DFT results

HgCr2(P2O7)2 [P-1]
functional: r2SCAN+U
net magnetic moment: 0.00 μB per formula unit

chromium copper selenide (CrCu<sub>3</sub>Se<sub>4</sub>) [P-43m, No. 215]
functional: HISS
net magnetic moment: 1.00 μB/formula unit

potassium mercury phosphide (K<sub>4</sub>HgP<sub>2</sub>) [R-3m, No. 166]
functional: r2SCAN+rVV10
magnetic moment per formula unit: 0.00 μB

tetragonal perovskite SRO [I4/mcm, No. 140]
functional: RPBE
net moment: 1.92 μB/formula unit

intermetallic ScPt<sub>2</sub>Ni [I4/mmm, No. 139]
functional: DFT-r2SCAN
magnetic moment: 0.78 μB per formula unit

tin selenohypodiphosphate [Pc, No. 7]
functional: r2SCAN+rVV10
magnetic moment per formula unit: 0.00 μB

tantalum zinc carbide (Ta<sub>3</sub>Zn<sub>3</sub>C) [Fd-3m, No. 227]
functional: DFT-r2SCAN
total spin moment: 0.00 μB per formula unit

LiOH·3H<sub>2</sub>O [Pm, No. 6]
functional: r2SCAN+D4
total magnetic moment per formula unit: 0.00 μB

intermetallic Zr<sub>4</sub>Ir<sub>7</sub>Sn<sub>6</sub> [Im-3m, No. 229]
functional: DFT-PBE
magnetic moment: 0.00 μB/formula unit

intermetallic YCoRu<sub>2</sub>Ga<sub>4</sub> [R-3m, No. 166]
functional: DFT-r2SCAN
magnetic moment: 0.00 μB/formula unit

titanium dioxide [Fd-3m, No. 227]
functional: DFT-r2SCAN
total magnetic moment: 0.00 μB per formula unit

BiCs<sub>6</sub>TeF [F-43m, No. 216]
functional: DFT-r2SCAN
total magnetic moment: 0.00 μB per formula unit

Nb5B3 [I4/mcm]
functional: DFT-r2SCAN
magnetic moment: 0.00 μB/formula unit

Rb2NiO2 [I4/mmm]
functional: DFT-PBEsol
remark: other calculations of this phase find no net moment
magnetic moment: 2.0 μB/formula unit

FrK<sub>2</sub>YbP<sub>2</sub>O<sub>8</sub> [P-3m1, No. 164]
functional: DFT-r2SCAN
net moment: 1.00 μB/formula unit

tungsten chromium boride (WCrB<sub>2</sub>) [I4<sub>1</sub>md, No. 109]
functional: DFT-r2SCAN
total spin moment: 0.00 μB per formula unit

intermetallic FeRh<sub>4</sub>Ni [Pm, No. 6]
functional: DFT-r2SCAN
remark: another spin order may be lower
magnetic moment: 5.74 μB per formula unit

hafnium zirconium molybdenum oxide (Hf<sub>14</sub>ZrMoO<sub>32</sub>) [P1, No. 1]
functional: DFT-r2SCAN
remark: the magnetic order is undecided
magnetic moment: 2.00 μB per formula unit

chromium tin oxide (Cr<sub>2</sub>SnO<sub>4</sub>) [R-3m, No. 166]
functional: r2SCAN+U
magnetic moment: 0.00 μB/formula unit

intermetallic ZrNiZn<sub>2</sub> [F-43m, No. 216]
functional: DFT-r2SCAN
total magnetic moment per formula unit: 0.00 μB

scandium vanadium germanide (ScVGe) [P-62m, No. 189]
functional: DFT-PBEsol
net magnetic moment: 0.00 μB per formula unit

HfBa<sub>23</sub>N<sub>8</sub>F<sub>24</sub> [Cm, No. 8]
functional: r2SCANh
total magnetic moment: 0.00 μB/formula unit

Cr<sub>2</sub>SbFeO<sub>6</sub> [R3, No. 146]
functional: PBE+U
remark: another spin order may be lower
net moment per formula unit: 9.13 μB

ZnSn2SiO5 [P212121]
functional: r2SCAN+rVV10
magnetic moment: 0.00 μB/formula unit